r2SCAN meta-GGA run on Ag4InGa2 (Cmmm) finished: reflectance (450 nm) = 72 %, reflectance (550 nm) = 73 %, reflectance (633 nm) = 72 %, reflectance (650 nm) = 72 %
r2SCAN meta-GGA run on iridium monosilicide/gallium nitride (000-1) contact finished: interface energy = 0.93 J/m²
r2SCAN meta-GGA run on beryllium/cadmium selenide (0001) contact finished: interface energy = 1.28 J/m²
HSE06 fit to orders, Monte Carlo run on orthorhombic V4HfO6 (Pnma, orthorhombic), transition: Néel finished: Néel temperature by the fit to orders in HSE06 = 538 K
r2SCAN meta-GGA run on Ag3Ga5 (Imm2) finished: mean Bader charge (Ag) = -0.16 e, mean Bader charge (Ga) = 0.10 e
r2SCAN meta-GGA run on tetragonal PdZrHf (I4mm, tetragonal) finished: plasma frequency = 4.59 eV, rms Fermi velocity = 5.09 ×10⁵ m/s, resistivity times mean free path = 12.4 ×10⁻¹⁶ Ω m², lowest plasma frequency = 4.35 eV, highest plasma frequency = 4.70 eV, resistivity times mean free path along best axis = 12.1 ×10⁻¹⁶ Ω m²
r2SCAN meta-GGA run on monoclinic UScCa2S6 (P21/c, monoclinic) finished: largest spin moment within a sphere = 1.18 μB, best other order less best altermagnet = -0.9 meV per magnetic atom
r²SCAN+rVV10 run on monoclinic Bi2Au4Ba3 (C2/m, monoclinic) finished: reflectance (450 nm) = 40 %, reflectance (550 nm) = 51 %, reflectance (633 nm) = 47 %, reflectance (650 nm) = 46 %